Simulation summary

crystal; symmetry; functional; result
AsTaO₄; Cm; PBEsol; "conventional cell volume 167.2 Å³; number of atoms in the cell 12; volume per atom 13.93 Å³"
Ca3InO; Pm-3m; r2SCAN; volume of the unit cell (5 atoms) 114.8 Å³
Cu2CdSiS2Te2; C2; LDA; unit cell volume (Z = 2) 356.3 Å³
Au₂Sc; I4/mmm; PBE+D3; "unit cell volume (6 atoms) 107.7 Å³; volume per atom 17.95 Å³"
RhNaTe₂; R3̄m; TM; "conventional cell volume (hexagonal axes) 295.2 Å³; number of atoms in the cell 12"
Zn₂SrK₂S₄; C2/m; vdW-DF2; "unit cell volume 489.4 Å³; number of atoms in the cell 18"
Mn4BC; I422; PET-OMat-S (machine-learned potential); "unit cell volume 104.5 Å³; number of atoms in the cell 12"
Sc3IrPt2; C2/m; HSE06; unit cell volume (Z = 2) 208.0 Å³
Cd₂Cs₂F₄BrCl; I4mm; r²SCAN+D4; "unit-cell volume 514.1 Å³; number of atoms in the cell 20; volume per atom 25.71 Å³"
holmium cobaltite; Pnma; r²SCAN+D4; "unit cell volume 200.4 Å³; number of formula units Z 4"
MgCd2O3; Cm; PBEsol; "unit cell volume 175.8 Å³; number of formula units Z 2"
AgAlO2; I-42d; r2SCAN; "volume of the conventional unit cell 202.5 Å³; number of atoms in the cell 16; volume per atom 12.65 Å³"
sodium hydrosulfide; R3m; HSE06+D3; "volume of the conventional unit cell (hexagonal axes) 142.7 Å³; number of atoms in the cell 9"
Hf₂YLiN₄; Cmcm; r2SCAN; "unit cell volume (32 atoms) 371.8 Å³; volume per atom 11.62 Å³"
Ba2CBi; Pbam; r²SCAN+rVV10; conventional cell volume (16 atoms) 613.0 Å³
Hf₃CN; R3m; PET-OMAD-S (machine-learned potential); "unit cell volume (hexagonal axes) 211.2 Å³; number of formula units Z 3"
anti-Ruddlesden–Popper Ba4As2O; I4/mmm; MACE-MPA-0 (machine-learned potential); "cell volume 472.2 Å³; number of atoms in the cell 14; volume per atom 33.73 Å³"
Mn₃F₇; Cc; r²SCAN+U; "cell volume V 593.6 Å³; number of formula units Z 4; volume per atom 14.84 Å³"
Th6Mn23-type Fe₂₃Zr₆; -; r2SCAN; "conventional cell volume 1622 Å³; number of formula units Z 4; volume per atom 13.98 Å³"
RuMoGe₂; P2₁; PET-OMat-S (machine-learned potential); cell volume (Z = 2) 121.2 Å³
GaZr₄Sc; Cmmm; r2SCAN; "unit cell volume (Z = 2) 260.5 Å³; volume per atom 21.71 Å³"
CuAu-ordered In₀.₅Ga₀.₅Sb; P4̄m2; BLYP; "unit cell volume 142.4 Å³; number of atoms in the cell 4"
Sn₃CuBiTe₅; P3m1; r²SCANh; "cell volume 312.0 Å³; number of formula units Z 1"
Hf₂CN; R3̄m; PBEsol; "unit cell volume (hexagonal axes) 141.5 Å³; number of atoms in the cell 12"
PbSn₃Ga₄; I4̄2m; r2SCAN; "conventional cell volume 380.6 Å³; number of atoms in the cell 16"
t-zirconia; -; LDA; "unit cell volume 64.60 Å³; number of formula units Z 2; volume per atom 10.77 Å³"
CdTiO2Te; P4/mmm; PBEsol; conventional cell volume (5 atoms) 86.24 Å³
ordered CdS₀.₅Se₀.₅; Amm2; LDA; "unit-cell volume 178.1 Å³; number of atoms in the cell 8; volume per atom 22.26 Å³"
CaK₂Br₄; I4/mmm; LAK; "cell volume 524.9 Å³; number of atoms in the cell 14"
lithium tetraiodoaluminate; P4̄2c; LDA; conventional cell volume (Z = 2) 426.2 Å³
Ga₃As₂Sb; P3m1; r2SCAN; cell volume V (6 atoms) 148.9 Å³
B₆PAs₃Sb₂; P3m1; PBEsol; conventional cell volume (12 atoms) 176.4 Å³